DFT results

We ran r2SCAN+rVV10 with HSE06 band edges on cubic YN(100) on a tetragonal AlInP₂(001) [zincblende (100)] substrate and found that its conduction band step from AlInP₂ to YN is -1.76 eV.
When B3 AlSb(100) on a cubic CdSe(100) substrate, fit 3 is calculated with r2SCAN+rVV10 (remark: this method missed its lab check), the conduction band step from CdSe to AlSb is 1.15 eV.
When the interface of GaAs with ZnSe is measured, the conduction band offset is 0.05 eV (ZnSe's edge is the higher, (100) face, crystalline ZnSe on GaAs(100), photoemission). We ran DFT-HSE06 on F-43m GaAs(100) on F-43m ZnSe(100), fit 2 (remark: this method missed its lab check) and found that its conduction band step from ZnSe to GaAs is -0.43 eV.
We ran r2SCAN+rVV10 with dielectric-dependent hybrid r2SCAN band edges on F-43m BeTe(110) on I-42d CuInS2(110) (remark: this method missed its lab check) and found that its conduction band step from CuInS₂ to BeTe is 1.86 eV.
When rhombohedral Sb₂TeSe₂(0001) on a cuprite Cu₂O(111) substrate is calculated with r2SCAN+rVV10 with HSE06 band edges, the conduction band step from Cu₂O to Sb₂TeSe₂ is -1.21 eV.
When R3m BaTiO3(11-20) on P21/c La2Si2O7(011) is calculated with r2SCAN+rVV10 with HSE06 band edges, the conduction band step from La₂Si₂O₇ to BaTiO₃ is -3.79 eV.
We ran r2SCAN+rVV10 on I-42d CuAlTe2(110) on F-43m ZnTe(110) (remark: this method missed its lab check) and found that its conduction band step from ZnTe to CuAlTe₂ is 0.37 eV.
When chalcopyrite MgGeP₂(101) on a tetragonal AgGaSe₂(101) substrate, fit 3 is calculated with r2SCAN+rVV10 with HSE06 band edges (remark: this method missed its lab check), the conduction band step from AgGaSe₂ to MgGeP₂ is 0.58 eV.